Simulation summary

1. Y2AlGaW2O12 (P-3): PBEsol min. optical phonon freq. at Γ (imag. as negative) 120.1 cm-1, average ε∞ 4.802, long-wavelength index of refraction (isotropic average) 2.191, optical anisotropy Δn (ne − no) -0.063
2. ZrRuCoAl (F-43m): PBEsol min. optical phonon freq. at Γ (imag. as negative) 217.8 cm-1
3. ordered Hf0.75Zr0.25 (Pm-3m): SOGGA min. optical phonon freq. at Γ (imag. as negative) 91.32 cm-1
4. InAl2P3 (Immm), on the lattice of GaAl2P3: HSE03 min. optical phonon freq. at Γ (imag. as negative) 84.04 cm-1
5. Sn2HfS6, 2D sheet: MACE-MPA-0 (machine-learned potential) min. optical phonon freq. at Γ (imag. as negative) 41.01 cm-1
6. Sc2FeCo3 (R-3m): LDA (remark: doubtful) min. optical phonon freq. at Γ (imag. as negative) 160.8 cm-1
7. LuSbI6 (C2), biaxially strained by +2% in the (001) plane, cell otherwise fixed: HSE06+D3(BJ) min. optical phonon freq. at Γ (imag. as negative) 35.62 cm-1
8. AuCd (R-3m): r2SCAN min. optical phonon freq. at Γ (imag. as negative) 69.27 cm-1
9. YCuZn (C2/m): PBEsol min. optical phonon freq. at Γ (imag. as negative) 87.63 cm-1, e-ph coupling constant 0.492, electron mean free path (EMFP) at 300 K 4.302 nm
10. YNb2Ge2 (I4/mmm), in the unit cell of YV2Ge2: r2SCAN min. optical phonon freq. at Γ (imag. as negative) 160.5 cm-1
11. Cd5PbSSe5 (R3): r2SCAN min. optical phonon freq. at Γ (imag. as negative) 27.49 cm-1
12. TaNb2N (Cmmm), on the lattice of TaCr2N: SevenNet-l3i5 (machine-learned potential) (remark: doubtful: it relaxed to a cell whose proportions differ from the given one's by over 8%) min. optical phonon freq. at Γ (imag. as negative) 161.1 cm-1
13. Hg4SSe2Te (C2/m), on the lattice of Sn4SSe2Te: PET-OMAD-S (machine-learned potential) min. optical phonon freq. at Γ (imag. as negative) -81.41 cm-1
14. TiZrSn2P2 (P4mm): PBEsol min. optical phonon freq. at Γ (imag. as negative) -50.66 cm-1
15. CdSn2As2 (R-3m), [11-20]–[1-100] shear strain: +1.5%: PBEsol min. optical phonon freq. at Γ (imag. as negative) 62.63 cm-1
16. CdH2F4 (Fddd): PBEsol min. optical phonon freq. at Γ (imag. as negative) 49.03 cm-1, average ε∞ 2.339, long-wavelength index of refraction (isotropic average) 1.529